Calculated properties

With r2SCAN+D3, we obtain for Cl₂Kr [Ibam] an E_f of -0.14 eV atom⁻¹. Calculations on CaCuSe₂ [P4/mmm] with revPBE yield an E_f of -0.86 eV atom⁻¹. With PET-MAD-S 1.6 (machine-learned potential), we obtain for 211 MAX phase AlCNb₂ an E_f of -0.62 eV atom⁻¹. Calculations on AcIr3Cu2 [P6/mmm] with DFT-PBE yield an E_f of -0.29 eV atom⁻¹. With optB86b-vdW, we obtain for Cl₂HZr₂ [C2/m] an E_f of -1.33 eV atom⁻¹. Calculations on GeMgRu [P4/nmm] with DFT-PBE yield an E_f of -0.34 eV atom⁻¹. Calculations on Bi [Im3̄m] (no spin) with DFT-r2SCAN yield an E_f of 0.23 eV atom⁻¹. With DFT-r2SCAN, we obtain for ScTi2Ir2B2 [Cmmm] an E_f of -1.03 eV atom⁻¹.